Calculated properties

Fm$\bar{3}$m lanthanum bismuthide (100)/P3$_{1}$21 germanium dioxide (10$\bar{1}$1) interface; r²SCAN+rVV10 with HSE06 band edges (remark: this method failed a lab check: a barrier's change between two metals on one substrate); electron Schottky barrier 0.31 eV; hole Schottky barrier 5.12 eV
PbLiRbO$_{3}$ (space group P2$_{1}$/m, No. 11); r²SCAN; theoretical E$_{gap}$ 1.7 eV
TlSe-type InTe, p-type transport; HSE06 with spin–orbit coupling; Seebeck coefficient S at T = 900 K and doping concentration 1e+18 cm⁻³ -62 uV/K; Seebeck coefficient S at T = 900 K and doping concentration 1e+19 cm⁻³ -12 uV/K; Seebeck coefficient S at T = 900 K and doping concentration 1e+20 cm⁻³ 114 uV/K
MoMnB2 (space group Pmmn); r²SCAN; mean atomic volume 9 Å³ per atom
Fe$_{3}$Se$_{4}$ (space group C2/m, No. 12); r²SCAN; plasma frequency 2.59 eV; RMS Fermi velocity 3.59 ×10⁵ m/s; interconnect figure of merit ρλ 29.4 ×10⁻¹⁶ Ω m²; ω$_{p}$,min 0.27 eV; plasma frequency along the direction where it is highest 3.26 eV; ρλ product along the best axis 19.6 ×10⁻¹⁶ Ω m²
In2Ga2PAs3 (space group F-43m); PET-MAD-S 1.6 (machine-learned potential); ΔH$_{f}$ -0.4 eV per atom
Hg$_{2}$SeS (space group I$\bar{4}$2d, No. 122), electron carriers; r²SCAN with spin–orbit coupling (remark: The undoped crystal's own electrons and holes change the coefficient by 10 μV/K or more up to 10¹⁸ per cm³ at 300 K, up to 10¹⁹ at 600 K and up to 10¹⁹ at 900 K, and the second set's often at heavier doping and lower temperature too. Those values hang on the gap, and on giving electrons and holes the same relaxation time. r2SCAN can close a real gap. HSE06 gives these bands a gap of 0.01 eV); Seebeck coefficient S at T = 600 K and doping concentration 1e+18 cm⁻³ -44 uV/K; Seebeck coefficient S at T = 600 K and doping concentration 1e+19 cm⁻³ -71 uV/K
Ca$_{3}$SrTe$_{4}$ (space group Cmmm, No. 65); r²SCAN shifted to the HSE06 gap with spin–orbit coupling; theoretical E$_{onset}$ − E$_{g}$ 1.02 eV; photon energy hν at the 10 per micron onset of direct absorption 3.33 eV; linear absorption coefficient (direct transitions, 589 nm) 0.00 per μm; ideal solar cell efficiency for a 0.5 μm thick absorber with direct absorption only 2.7 %